| formula | space group | system | method | remark | result |
|---|---|---|---|---|---|
| K4I2O9 (potassium dimesoperiodate) | P63/mmc | positive charge carriers (holes) | HSE06+SOC | The holes are so heavy that they may hop rather than move in bands, which the calculation assumes | Seebeck coefficient (1e+18 cm⁻³ doping, 300 K) 682 μV K⁻¹; Seebeck coefficient (1e+19 cm⁻³ doping, 300 K) 484 μV K⁻¹; Seebeck coefficient (1e+20 cm⁻³ doping, 300 K) 287 μV K⁻¹; Seebeck coefficient (1e+21 cm⁻³ doping, 300 K) 96 μV K⁻¹ |
| laurionite-type lead hydroxybromide | - | conduction electrons | r²SCAN+SOC | - | Seebeck coefficient (1e+18 cm⁻³ doping, 300 K) -591 μV K⁻¹; Seebeck coefficient (1e+19 cm⁻³ doping, 300 K) -394 μV K⁻¹; Seebeck coefficient (1e+20 cm⁻³ doping, 300 K) -205 μV K⁻¹; Seebeck coefficient (1e+21 cm⁻³ doping, 300 K) -63 μV K⁻¹ |
| AuAlTe | C2/m | positive charge carriers (holes) | r²SCAN+SOC | The undoped crystal's own electrons and holes change the coefficient by 10 μV/K or more up to 10²⁰ per cm³ at 300 K, up to 10²⁰ at 600 K and up to 10²⁰ at 900 K, and the second set's often at heavier doping and lower temperature too. Those values, of which some even have their sign reversed, hang on the overlap, and on giving electrons and holes the same relaxation time. r2SCAN can close a real gap. HSE06 gives these bands no gap | Seebeck coefficient (1e+18 cm⁻³ doping, 300 K) -8 μV K⁻¹; Seebeck coefficient (1e+19 cm⁻³ doping, 300 K) -8 μV K⁻¹; Seebeck coefficient (1e+20 cm⁻³ doping, 300 K) -3 μV K⁻¹; Seebeck coefficient (1e+21 cm⁻³ doping, 300 K) 20 μV K⁻¹ |
| LaScO3 (lanthanum scandate) | R-3c | positive charge carriers (holes) | HSE06+SOC | - | Seebeck coefficient (1e+18 cm⁻³ doping, 300 K) 491 μV K⁻¹; Seebeck coefficient (1e+19 cm⁻³ doping, 300 K) 297 μV K⁻¹; Seebeck coefficient (1e+20 cm⁻³ doping, 300 K) 132 μV K⁻¹; Seebeck coefficient (1e+21 cm⁻³ doping, 300 K) 109 μV K⁻¹ |
| SrCa5Se6 | C2/m | electrons | r²SCAN+SOC | - | Seebeck coefficient (1e+18 cm⁻³ doping, 300 K) -495 μV K⁻¹; Seebeck coefficient (1e+19 cm⁻³ doping, 300 K) -299 μV K⁻¹; Seebeck coefficient (1e+20 cm⁻³ doping, 300 K) -124 μV K⁻¹; Seebeck coefficient (1e+21 cm⁻³ doping, 300 K) -29 μV K⁻¹ |
| K2HgO2 | I4/mmm | conduction electrons | r²SCAN+SOC | - | Seebeck coefficient (1e+18 cm⁻³ doping, 300 K) -636 μV K⁻¹; Seebeck coefficient (1e+19 cm⁻³ doping, 300 K) -438 μV K⁻¹; Seebeck coefficient (1e+20 cm⁻³ doping, 300 K) -241 μV K⁻¹; Seebeck coefficient (1e+21 cm⁻³ doping, 300 K) -62 μV K⁻¹ |
| Mg15ZnO16 | P4/mmm | conduction electrons | r²SCAN+SOC | - | Seebeck coefficient (1e+18 cm⁻³ doping, 300 K) -366 μV K⁻¹; Seebeck coefficient (1e+19 cm⁻³ doping, 300 K) -180 μV K⁻¹; Seebeck coefficient (1e+20 cm⁻³ doping, 300 K) -52 μV K⁻¹ |
| SnTe2S6 | C2/m | holes | r²SCAN+SOC | The undoped crystal's own electrons and holes change the coefficient by 10 μV/K or more up to 10¹⁸ per cm³ at 600 K and up to 10¹⁹ at 900 K, and the second set's often at heavier doping and lower temperature too. Those values hang on the gap, and on giving electrons and holes the same relaxation time. r2SCAN usually makes a gap too narrow. HSE06 gives these bands a gap of 1.13 eV | Seebeck coefficient (1e+18 cm⁻³ doping, 300 K) 674 μV K⁻¹; Seebeck coefficient (1e+19 cm⁻³ doping, 300 K) 475 μV K⁻¹; Seebeck coefficient (1e+20 cm⁻³ doping, 300 K) 278 μV K⁻¹; Seebeck coefficient (1e+21 cm⁻³ doping, 300 K) 92 μV K⁻¹ |
| BeTe (beryllium telluride) | F-43m | conduction electrons | HSE06+SOC | - | Seebeck coefficient (1e+18 cm⁻³ doping, 300 K) -492 μV K⁻¹; Seebeck coefficient (1e+19 cm⁻³ doping, 300 K) -296 μV K⁻¹; Seebeck coefficient (1e+20 cm⁻³ doping, 300 K) -122 μV K⁻¹; Seebeck coefficient (1e+21 cm⁻³ doping, 300 K) -34 μV K⁻¹ |
| YAlWO6 | P-31c | conduction electrons | HSE06+SOC | - | Seebeck coefficient (1e+18 cm⁻³ doping, 300 K) -526 μV K⁻¹; Seebeck coefficient (1e+19 cm⁻³ doping, 300 K) -330 μV K⁻¹; Seebeck coefficient (1e+20 cm⁻³ doping, 300 K) -153 μV K⁻¹; Seebeck coefficient (1e+21 cm⁻³ doping, 300 K) -70 μV K⁻¹ |
| CaSn2Se3 | Immm | positive charge carriers (holes) | r²SCAN+SOC | The undoped crystal's own electrons and holes change the coefficient by 10 μV/K or more up to 10¹⁹ per cm³ at 900 K, and the second set's often at heavier doping and lower temperature too. Those values hang on the gap, and on giving electrons and holes the same relaxation time. r2SCAN usually makes a gap too narrow. HSE06 gives these bands a gap of 0.72 eV | Seebeck coefficient (1e+18 cm⁻³ doping, 300 K) 327 μV K⁻¹; Seebeck coefficient (1e+19 cm⁻³ doping, 300 K) 150 μV K⁻¹; Seebeck coefficient (1e+20 cm⁻³ doping, 300 K) 52 μV K⁻¹; Seebeck coefficient (1e+21 cm⁻³ doping, 300 K) 50 μV K⁻¹ |
| α-bismuth telluride | - | positive charge carriers (holes) | r²SCAN+SOC | The undoped crystal's own electrons and holes change the coefficient by 10 μV/K or more up to 10¹⁹ per cm³ at 300 K, up to 10²⁰ at 600 K and up to 10²⁰ at 900 K, and the second set's often at heavier doping and lower temperature too. Those values hang on the gap, and on giving electrons and holes the same relaxation time. r2SCAN usually makes a gap too narrow. HSE06 gives these bands a gap of 0.09 eV | Seebeck coefficient (1e+18 cm⁻³ doping, 300 K) 88 μV K⁻¹; Seebeck coefficient (1e+19 cm⁻³ doping, 300 K) 226 μV K⁻¹; Seebeck coefficient (1e+20 cm⁻³ doping, 300 K) 112 μV K⁻¹; Seebeck coefficient (1e+21 cm⁻³ doping, 300 K) 37 μV K⁻¹ |
| CaTa4O11 | P6322 | positive charge carriers (holes) | r²SCAN+SOC | - | Seebeck coefficient (1e+18 cm⁻³ doping, 300 K) 562 μV K⁻¹; Seebeck coefficient (1e+19 cm⁻³ doping, 300 K) 367 μV K⁻¹; Seebeck coefficient (1e+20 cm⁻³ doping, 300 K) 197 μV K⁻¹; Seebeck coefficient (1e+21 cm⁻³ doping, 300 K) 104 μV K⁻¹ |
| ZB indium phosphide | - | positive charge carriers (holes) | HSE06+SOC | - | Seebeck coefficient (1e+18 cm⁻³ doping, 300 K) 498 μV K⁻¹; Seebeck coefficient (1e+19 cm⁻³ doping, 300 K) 304 μV K⁻¹; Seebeck coefficient (1e+20 cm⁻³ doping, 300 K) 142 μV K⁻¹; Seebeck coefficient (1e+21 cm⁻³ doping, 300 K) 44 μV K⁻¹ |
| Li2TaNbO6 | P4mm | holes | HSE06+SOC | - | Seebeck coefficient (1e+18 cm⁻³ doping, 300 K) 720 μV K⁻¹; Seebeck coefficient (1e+19 cm⁻³ doping, 300 K) 522 μV K⁻¹; Seebeck coefficient (1e+20 cm⁻³ doping, 300 K) 323 μV K⁻¹; Seebeck coefficient (1e+21 cm⁻³ doping, 300 K) 129 μV K⁻¹ |
| BaCaGeS4 | P21/m | conduction electrons | HSE06+SOC | - | Seebeck coefficient (1e+18 cm⁻³ doping, 300 K) -470 μV K⁻¹; Seebeck coefficient (1e+19 cm⁻³ doping, 300 K) -276 μV K⁻¹; Seebeck coefficient (1e+20 cm⁻³ doping, 300 K) -120 μV K⁻¹; Seebeck coefficient (1e+21 cm⁻³ doping, 300 K) -56 μV K⁻¹ |
| SrYAuTe3 | P21/m | conduction electrons | r²SCAN+SOC | The undoped crystal's own electrons and holes change the coefficient by 10 μV/K or more up to 10¹⁸ per cm³ at 600 K and up to 10¹⁹ at 900 K, and the second set's often at heavier doping and lower temperature too. Those values hang on the gap, and on giving electrons and holes the same relaxation time. r2SCAN usually makes a gap too narrow. HSE06 gives these bands a gap of 0.79 eV | Seebeck coefficient (1e+18 cm⁻³ doping, 300 K) -392 μV K⁻¹; Seebeck coefficient (1e+19 cm⁻³ doping, 300 K) -203 μV K⁻¹; Seebeck coefficient (1e+20 cm⁻³ doping, 300 K) -67 μV K⁻¹ |
| tetragonal silver indium sulfide | - | positive charge carriers (holes) | r²SCAN+SOC | The undoped crystal's own electrons and holes change the coefficient by 10 μV/K or more up to 10¹⁸ per cm³ at 900 K, and the second set's often at heavier doping and lower temperature too. Those values hang on the gap, and on giving electrons and holes the same relaxation time. r2SCAN usually makes a gap too narrow. HSE06 gives these bands a gap of 1.48 eV | Seebeck coefficient (1e+18 cm⁻³ doping, 300 K) 498 μV K⁻¹; Seebeck coefficient (1e+19 cm⁻³ doping, 300 K) 308 μV K⁻¹; Seebeck coefficient (1e+20 cm⁻³ doping, 300 K) 160 μV K⁻¹; Seebeck coefficient (1e+21 cm⁻³ doping, 300 K) 70 μV K⁻¹ |
| Mg2Nb2O7 | P-1 | holes | HSE06+SOC | - | Seebeck coefficient (1e+18 cm⁻³ doping, 300 K) 673 μV K⁻¹; Seebeck coefficient (1e+19 cm⁻³ doping, 300 K) 475 μV K⁻¹; Seebeck coefficient (1e+20 cm⁻³ doping, 300 K) 282 μV K⁻¹; Seebeck coefficient (1e+21 cm⁻³ doping, 300 K) 126 μV K⁻¹ |
| Ba2SrBi2 | Cmc21 | holes | r²SCAN+SOC | The undoped crystal's own electrons and holes change the coefficient by 10 μV/K or more up to 10¹⁹ per cm³ at 900 K, and the second set's often at heavier doping and lower temperature too. Those values hang on the gap, and on giving electrons and holes the same relaxation time. r2SCAN usually makes a gap too narrow. HSE06 gives these bands a gap of 0.88 eV | Seebeck coefficient (1e+18 cm⁻³ doping, 300 K) 473 μV K⁻¹; Seebeck coefficient (1e+19 cm⁻³ doping, 300 K) 278 μV K⁻¹; Seebeck coefficient (1e+20 cm⁻³ doping, 300 K) 103 μV K⁻¹; Seebeck coefficient (1e+21 cm⁻³ doping, 300 K) 29 μV K⁻¹ |
| LaTa3O9 | C2/m | conduction electrons | HSE06+SOC | - | Seebeck coefficient (1e+18 cm⁻³ doping, 300 K) -484 μV K⁻¹; Seebeck coefficient (1e+19 cm⁻³ doping, 300 K) -290 μV K⁻¹; Seebeck coefficient (1e+20 cm⁻³ doping, 300 K) -127 μV K⁻¹; Seebeck coefficient (1e+21 cm⁻³ doping, 300 K) -24 μV K⁻¹ |
| CsCO2N5 | C2/c | positive charge carriers (holes) | r²SCAN+SOC | The holes are so heavy that they may hop rather than move in bands, which the calculation assumes | Seebeck coefficient (1e+18 cm⁻³ doping, 300 K) 862 μV K⁻¹; Seebeck coefficient (1e+19 cm⁻³ doping, 300 K) 663 μV K⁻¹; Seebeck coefficient (1e+20 cm⁻³ doping, 300 K) 465 μV K⁻¹; Seebeck coefficient (1e+21 cm⁻³ doping, 300 K) 264 μV K⁻¹ |
| WAl5 | P6322 | positive charge carriers (holes) | HSE06+SOC | - | Seebeck coefficient (1e+18 cm⁻³ doping, 300 K) 0 μV K⁻¹; Seebeck coefficient (1e+19 cm⁻³ doping, 300 K) 0 μV K⁻¹ |
| AgScP2Se6 | P-31c | positive charge carriers (holes) | r²SCAN+SOC | - | Seebeck coefficient (1e+18 cm⁻³ doping, 300 K) 684 μV K⁻¹; Seebeck coefficient (1e+19 cm⁻³ doping, 300 K) 486 μV K⁻¹; Seebeck coefficient (1e+20 cm⁻³ doping, 300 K) 289 μV K⁻¹; Seebeck coefficient (1e+21 cm⁻³ doping, 300 K) 100 μV K⁻¹ |
| Ga7Te10 | R32 | conduction electrons | HSE | - | Seebeck coefficient (1e+18 cm⁻³ doping, 300 K) -612 μV K⁻¹; Seebeck coefficient (1e+19 cm⁻³ doping, 300 K) -415 μV K⁻¹; Seebeck coefficient (1e+20 cm⁻³ doping, 300 K) -227 μV K⁻¹; Seebeck coefficient (1e+21 cm⁻³ doping, 300 K) -69 μV K⁻¹ |
| RuAl2 | Fddd | electrons | r²SCAN+SOC | The undoped crystal's own electrons and holes change the coefficient by 10 μV/K or more up to 10¹⁹ per cm³ at 300 K, up to 10²⁰ at 600 K and up to 10²⁰ at 900 K, and the second set's often at heavier doping and lower temperature too. Those values, of which some even have their sign reversed, hang on the gap, and on giving electrons and holes the same relaxation time. HSE06 gives these bands a gap of 0.58 eV | Seebeck coefficient (1e+18 cm⁻³ doping, 300 K) 25 μV K⁻¹; Seebeck coefficient (1e+19 cm⁻³ doping, 300 K) -372 μV K⁻¹; Seebeck coefficient (1e+20 cm⁻³ doping, 300 K) -214 μV K⁻¹; Seebeck coefficient (1e+21 cm⁻³ doping, 300 K) -80 μV K⁻¹ |
| β-strontium cyanamide | - | conduction electrons | r²SCAN+SOC | - | Seebeck coefficient (1e+18 cm⁻³ doping, 300 K) -425 μV K⁻¹; Seebeck coefficient (1e+19 cm⁻³ doping, 300 K) -233 μV K⁻¹; Seebeck coefficient (1e+20 cm⁻³ doping, 300 K) -79 μV K⁻¹ |
| Cd4Te3Se | R3m | conduction electrons | HSE06+SOC | - | Seebeck coefficient (1e+18 cm⁻³ doping, 300 K) -215 μV K⁻¹; Seebeck coefficient (1e+19 cm⁻³ doping, 300 K) -73 μV K⁻¹; Seebeck coefficient (1e+20 cm⁻³ doping, 300 K) -22 μV K⁻¹ |
| Ba2TiSe3S | Immm | positive charge carriers (holes) | HSE06+SOC | - | Seebeck coefficient (1e+18 cm⁻³ doping, 300 K) 514 μV K⁻¹; Seebeck coefficient (1e+19 cm⁻³ doping, 300 K) 327 μV K⁻¹; Seebeck coefficient (1e+20 cm⁻³ doping, 300 K) 164 μV K⁻¹; Seebeck coefficient (1e+21 cm⁻³ doping, 300 K) 52 μV K⁻¹ |
| ScInO3 | R-3 | conduction electrons | r²SCAN+SOC | - | Seebeck coefficient (1e+18 cm⁻³ doping, 300 K) -395 μV K⁻¹; Seebeck coefficient (1e+19 cm⁻³ doping, 300 K) -205 μV K⁻¹; Seebeck coefficient (1e+20 cm⁻³ doping, 300 K) -65 μV K⁻¹ |
| InSiSe3 | P-31m | positive charge carriers (holes) | HSE06+SOC | - | Seebeck coefficient (1e+18 cm⁻³ doping, 300 K) 619 μV K⁻¹; Seebeck coefficient (1e+19 cm⁻³ doping, 300 K) 421 μV K⁻¹; Seebeck coefficient (1e+20 cm⁻³ doping, 300 K) 226 μV K⁻¹; Seebeck coefficient (1e+21 cm⁻³ doping, 300 K) 71 μV K⁻¹ |
| InAlSb2 | P-4m2 | holes | r²SCAN+SOC | The undoped crystal's own electrons and holes change the coefficient by 10 μV/K or more up to 10¹⁸ per cm³ at 900 K, and the second set's often at heavier doping and lower temperature too. Those values hang on the gap, and on giving electrons and holes the same relaxation time. r2SCAN usually makes a gap too narrow. HSE06 gives these bands a gap of 1.02 eV | Seebeck coefficient (1e+18 cm⁻³ doping, 300 K) 334 μV K⁻¹; Seebeck coefficient (1e+19 cm⁻³ doping, 300 K) 186 μV K⁻¹; Seebeck coefficient (1e+20 cm⁻³ doping, 300 K) 87 μV K⁻¹; Seebeck coefficient (1e+21 cm⁻³ doping, 300 K) 27 μV K⁻¹ |